According to r²SCAN+rVV10 with HSE06 band edges, Hᵢ in orthorhombic La₄Bi₂S₉ (Pnma, #62) (in the growth that favours it most) has a formation energy with Fermi level in mid gap of 1.07 eV.
At the GGA-PBEsol level, monoclinic RuCo₆ (C2/m, #12) (-0.5% biaxial strain in the (100) plane) shows a longest distance from Co to its first shell of neighbours of 2.531 Å and a strain normal to the (100) plane of 0.443 %.
At the r²SCAN+rVV10 level, R-3m Bi3Se4(0001) on P63mc BeO(10-10) shows a shortest distance across of 2.89 Å and an interface dipole of -0.251 eV.
At the r²SCAN+rVV10 level, a two-layer ZrTeSe slab shows a normal stiffness of 56.0 GPa/nm, a shear stiffness of 17.8 GPa/nm and a gap between the layers' outermost nuclei of 3.18 Å.
At the r²SCAN level, the (110) surface of orthorhombic Pr₂TiO₅ (Pnma, #62) (terminated by half a plane of O, with Pr, Pr, Ti, 3 O, 3 O, Ti, Pr, Pr, 4 O and Pr beneath, from the bulk band edges) (remark: 4f levels left out) shows a surface ionization energy of 5.83 eV.
At the r²SCAN level, cubic Ni₃CoS₄ (P4̄3m, #215) shows a mean Bader basin volume (Ni) of 11.7 Å³, a mean Bader basin volume (Co) of 9.8 Å³ and a mean Bader basin volume (S) of 21.6 Å³.
According to RPA+ on r²SCAN's orbitals, interstitial argon (Arᵢ) diffusion in diamond-cubic carbon (neutral) (remark: At the highest saddle the closed shell isn't the lowest electronic state) has a migration barrier (in all three dimensions) of 2.71 eV.
At the r²SCAN+rVV10 level, tetragonal La₅P₄F (I4, #79) shows a resistivity times mean free path along worst axis of 29.3 ×10⁻¹⁶ Ω m².
At the r²SCAN+rVV10 level, tetragonal C₂H₁₀Cl₂N₂Pt (P4/mnc, #128) shows an electrons per atom (filled shells, N 2p) of 3.8, a band centre from the valence band top (filled shells, N 2p) of -8.00 eV, an electrons per atom (filled shells, H 1s) of 0.5, a band centre from the valence band top (filled shells, H 1s) of -7.33 eV, an electrons per atom (filled shells, Pt 5d) of 8.6 and a band centre from the valence band top (filled shells, Pt 5d) of -3.12 eV.
At the r²SCAN level, AgTi2(PO4)3 (R-3c) shows a bulk modulus of 139 GPa.
According to r²SCAN, orthorhombic ordered In₀.₂₅Sc₀.₇₅N (Imm2, #44) (on the lattice of GaSc3N4) has a calculated smallest direct gap of 2.432 eV.
According to r²SCAN+rVV10, rhombohedral NaTlIBr (R3m, #160) has a calculated least direct gap with spin-orbit coupling of 3.20 eV.
According to HSE, tetragonal W₄Cr (I4/m, #87) has an energy of formation of 0.25 eV per atom.
According to r²SCAN+rVV10, cubic ordered ZnTe₀.₇₅Se₀.₂₅ (P4̄3m, #215) (at 300 K) has a lattice thermal conductivity of 13 W/(m K), an isotopically pure lattice thermal conductivity of 14 W/(m K), a lattice thermal conductivity in 100 nm grains of 5.6 W/(m K), a lattice thermal diffusivity of 9.0 mm²/s, an isochoric heat capacity of 1.49 MJ/(m³ K) and a heat capacity weighted anharmonic linewidth percent of frequency of 1.0.
At the r²SCAN level, monoclinic Cu₂B₂Se₃S (C2, #5) shows a hydrostatic piezoelectric coefficient of 0.5 pC/N, a least principal strain coefficient in a field along the polar axis of -0.5 pC/N, a largest piezoelectric shear coefficient of 3.2 pC/N, a largest coupling of a shear thickness vibration of 0.4 % and a sensing figure of a clamped film of 2.9 GV/m.
According to r²SCAN+rVV10, R-3m AgInO2(01-12) on Pmn21 AgCd2GaS4(100) has a work of separation of 0.762 J/m², a shortest distance across of 1.91 Å and an interface dipole of -0.542 eV.
According to GW (G0W0@r²SCAN), cubic LiYPdPb (F4̄3m, #216) (on the lattice of LiYPdSn) has a calculated smallest direct gap of 1.057 eV.
At the r²SCAN level, orthorhombic SrPtCu₂ (Pmmn, #59) shows a plasma frequency of 3.71 eV, a rms Fermi velocity of 5.56 ×10⁵ m/s, a resistivity times mean free path of 21.4 ×10⁻¹⁶ Ω m², a lowest plasma frequency of 2.35 eV, a highest plasma frequency of 4.66 eV and a resistivity times mean free path along best axis of 15.0 ×10⁻¹⁶ Ω m².
At the HSE level, the (010) surface of orthorhombic BaBiO₂I (Cmcm, #63) (terminated by half a plane of I, with Ba and Bi beneath, from the bulk band edges) shows a surface ionization energy of 7.11 eV.
At the r²SCAN level, tetragonal KNaPrNbO₅ (P4/nmm, #129) (at 300 K) shows a frequency below which heat is carried (50%) of 51 cm-1 and a frequency below which heat is carried (90%) of 296 cm-1.
According to GGA-PBEsol, Hf2PbSiO8 (Cmm2) has a bulk modulus of 208 GPa.
According to r²SCAN, monoclinic NaAu₄Ga₂ (P2₁/c, #14) has a states at the Fermi level of 0.20 per eV per atom.
At the HSE level, v_Al in O-Al glass (40 at.% Al, balance O) (remark: this method failed its lab check; a learned potential made the glass) shows a standard deviation over sites of the transition level above valence band (-1/-2) of 0.36 eV, a standard deviation over sites of the transition level above valence band (-2/-3) of 0.50 eV and a standard deviation over sites of the transition level above valence band (-1/-3) of 0.40 eV.
At the r²SCAN+rVV10 with HSE06 band edges level, Asᵢ in tetragonal In₂AlAs₃ (I4̄m2, #119) shows a transition level above valence band (+2/+1) of 0.10 eV, a transition level below conduction band (+2/+1) of 1.02 eV, a transition level above valence band (+1/0) of 0.45 eV and a transition level below conduction band (+1/0) of 0.67 eV.